At the MS1 level, trigonal Zn₇PbO₈ (P3m1) (+1.5% biaxial strain in the (0001) plane) shows a calculated band gap of 1.42 eV.

According to DFT-r2SCAN, Ga3VO7 (R3m) has a high-frequency dielectric constant ε∞ (r2SCAN) of 3.88.